formula  method  remark  work of separation per unit area [J/m²]
Nb2B3(010) grown on Lu2Ti2O7(100)  r²SCAN+rVV10  this method failed a lab check: work of separation  1.88